Pt4Si (platinum silicide) in I4/m; PET-MAD-S 1.6 (machine-learned potential); unit cell volume (10 atoms): 153.0 Å³
MgMnTiVO6 in P1; r2SCAN meta-GGA; unit cell volume: 103.0 Å³; number of formula units Z: 1
TaNb2N3 (tantalum niobium nitride) in P-3m1; DFT (PBE); volume of the conventional unit cell (6 atoms): 64.49 Å³
double perovskite Ba2CoWO6; r²SCAN+U; unit cell volume (Z = 4): 536.4 Å³
LaCo2Zn5 in Immm; DFT (PBEsol); cell volume (Z = 2): 249.0 Å³
C8H9NOS in P-1; r²SCAN+D3(BJ); unit cell volume (40 atoms): 386.8 Å³
KAsF6 in C2/m; DFT (PBEsol); volume of the conventional unit cell (16 atoms): 251.7 Å³
Sr2Ta2O7 (strontium tantalum oxide) in Cmc21; r2SCAN meta-GGA; volume of the conventional unit cell: 616.0 Å³; number of atoms in the cell: 44
geikielite (MgTiO3); HSE06 hybrid DFT; volume of the conventional unit cell (hexagonal axes): 305.4 Å³; number of formula units Z: 6; volume per atom: 10.18 Å³
PrScSb (praseodymium scandium antimonide) in I4/mmm; DFT (PBEsol) (remark: doubtful); unit-cell volume: 319.2 Å³; number of formula units Z: 4; volume per atom: 26.60 Å³
CuBi2O6 (copper bismuth oxide) in C2; DFT (PBEsol); cell volume: 233.9 Å³; number of formula units Z: 2; volume per atom: 12.99 Å³
BaSrCl4 (barium strontium chloride) in P4/mmm; DFT-LDA; unit-cell volume (6 atoms): 167.0 Å³; volume per atom: 27.84 Å³
V2H (vanadium hydride) in C222; SCAN; unit cell volume: 57.82 Å³; number of atoms in the cell: 6
Sc2InGe2 (scandium indium germanide) in P4/mbm; r2SCAN meta-GGA; volume of the conventional unit cell (Z = 2): 197.5 Å³; volume per atom: 19.75 Å³
MgZn2PSb in P4mm; DFT (PBE); conventional cell volume: 111.8 Å³; number of atoms in the cell: 5
K7Sc15S18 (potassium scandium sulfide) in R-3; r²SCAN+rVV10; conventional cell volume (hexagonal axes, 120 atoms): 3055 Å³
MnCuAl2 in P4/mmm; DFT-LDA; unit cell volume: 49.21 Å³; number of formula units Z: 1; volume per atom: 12.30 Å³
C8H6O4S2 in P-1; r²SCAN+D4; unit cell volume (Z = 1): 215.6 Å³; volume per atom: 10.78 Å³
body-centered cubic Ni; PET-OMat-S (machine-learned potential); cell volume V: 21.66 Å³; number of atoms in the cell: 2; volume per atom: 10.83 Å³
BeP2 (beryllium phosphide) in C2/c; r2SCAN meta-GGA; cell volume (48 atoms): 757.9 Å³
In2Ga2PAs3 in Pmm2; MS-B86bl; cell volume V: 203.0 Å³; number of atoms in the cell: 8; volume per atom: 25.37 Å³
orthorhombic KCNS; r2SCAN meta-GGA; cell volume: 334.2 Å³; number of formula units Z: 4
Na2SnZrSe4 (sodium tin zirconium selenide) in P2/m; SevenNet-l3i5 (machine-learned potential); unit-cell volume (Z = 1): 207.3 Å³
HfRh3 in Pm-3m; rSCAN; unit cell volume (4 atoms): 59.77 Å³
Mg2Pt9Ni intermetallic in P4/mmm; HSE06 hybrid DFT; unit cell volume (12 atoms): 176.3 Å³; volume per atom: 14.69 Å³
Mg2Ni12P7 (magnesium nickel phosphide) in P-3; r2SCAN meta-GGA; unit cell volume (21 atoms): 248.4 Å³
SrMn2Sb2 (strontium manganese antimonide) in P-3m1; HISS (remark: not the ground state; doubtful: it relaxed to a cell whose proportions differ from the given one's by over 8%); volume of the unit cell (5 atoms): 148.6 Å³; volume per atom: 29.72 Å³
LuGa2AlO6 in R3; optB88-vdW; unit cell volume (hexagonal axes, 30 atoms): 322.8 Å³
Ca2AuAg intermetallic in Fm-3m; DFT (PBE); volume of the unit cell: 398.9 Å³; number of atoms in the cell: 16
ZnInGaS4 (zinc indium gallium sulfide) in I-4; r2SCAN meta-GGA; unit-cell volume: 319.1 Å³; number of atoms in the cell: 14
VB2O4 in Pccn; r²SCAN+U; volume of the conventional unit cell: 467.6 Å³; number of atoms in the cell: 56; volume per atom: 8.350 Å³
Hf2S3Se in P-3m1; PBE+D3(BJ); conventional cell volume: 266.1 Å³; number of atoms in the cell: 12; volume per atom: 22.18 Å³